| Crystal | Symmetry | Functional | Result |
|---|---|---|---|
| Fe-Co compound Fe3Co5 | P4/mmm | DFT (r2SCAN) | Bader partial charge averaged over Fe sites 0.26 e; Bader partial charge averaged over Co sites -0.16 e |
| Au-Ga-Sn compound Au8Ga2Sn | C2/m | DFT (r2SCAN) | Bader partial charge averaged over Au sites -0.30 e; Bader partial charge averaged over Ga sites 0.75 e; Bader partial charge averaged over Sn sites 0.91 e |
| WNi6Ir | Fmmm | DFT (r2SCAN) | Bader partial charge averaged over W sites 0.93 e; Bader partial charge averaged over Ni sites -0.04 e; Bader partial charge averaged over Ir sites -0.68 e |
| Y2NiAs | Amm2 | DFT (r2SCAN) | Bader partial charge averaged over Y sites 1.61 e; Bader partial charge averaged over Ni sites -1.46 e; Bader partial charge averaged over As sites -1.76 e |
| Sr-Mg-Au compound Sr2MgAu2 | P4/mbm | DFT (r2SCAN) | Bader partial charge averaged over Sr sites 1.34 e; Bader partial charge averaged over Mg sites 0.70 e; Bader partial charge averaged over Au sites -1.69 e |
| potassium manganese protactinium selenide KMnPaSe4 | P21/m | r2SCAN+rVV10 | Bader partial charge averaged over K sites 0.84 e; Bader partial charge averaged over Mn sites 1.04 e; Bader partial charge averaged over Pa sites 2.15 e; Bader partial charge averaged over Se sites -1.01 e |
| BaIrLa2O8 | P2/m | DFT (r2SCAN) | Bader partial charge averaged over Ba sites 1.62 e; Bader partial charge averaged over La sites 2.17 e; Bader partial charge averaged over Ir sites 2.19 e; Bader partial charge averaged over O sites -1.02 e |
| Hf-Cu-Bi compound HfCuBi | I4/mmm | r2SCAN+rVV10 | Bader partial charge averaged over Hf sites 1.13 e; Bader partial charge averaged over Cu sites -0.69 e; Bader partial charge averaged over Bi sites -0.43 e |
| Sc-Zr-In compound ScZrIn | P63/mmc | DFT (r2SCAN) | Bader partial charge averaged over Sc sites 1.33 e; Bader partial charge averaged over Zr sites 0.52 e; Bader partial charge averaged over In sites -1.85 e |
| La-Sn-Bi compound La4Sn2Bi | I-42d | DFT (r2SCAN) | Bader partial charge averaged over La sites 1.34 e; Bader partial charge averaged over Sn sites -1.86 e; Bader partial charge averaged over Bi sites -1.65 e |
| calcium rhodium silicide CaRh2Si2 | I4/mmm | DFT (r2SCAN) | Bader partial charge averaged over Ca sites 1.41 e; Bader partial charge averaged over Rh sites -1.04 e; Bader partial charge averaged over Si sites 0.33 e |
| titanium rhodium arsenide Ti6RhAs2 | P-62m | DFT (r2SCAN) | Bader partial charge averaged over Ti sites 1.06 e; Bader partial charge averaged over Rh sites -2.52 e; Bader partial charge averaged over As sites -1.92 e |
| yttrium germanide Y5Ge4 | Cmce | DFT (r2SCAN) | Bader partial charge averaged over Y sites 1.61 e; Bader partial charge averaged over Ge sites -2.01 e |
| Mg-Ni-Pd compound Mg3NiPd2 | P-3m1 | DFT (r2SCAN) | Bader partial charge averaged over Mg sites 1.58 e; Bader partial charge averaged over Ni sites -1.22 e; Bader partial charge averaged over Pd sites -1.76 e |
| Ag2BaSe4Si | I-42m | r2SCAN+rVV10 | Bader partial charge averaged over Ag sites 0.31 e; Bader partial charge averaged over Ba sites 1.49 e; Bader partial charge averaged over Si sites 2.25 e; Bader partial charge averaged over Se sites -1.09 e |
| Ag3NpF8 | I4/mmm | r2SCAN+U | Bader partial charge averaged over Ag sites 0.98 e; Bader partial charge averaged over Np sites 2.89 e; Bader partial charge averaged over F sites -0.73 e |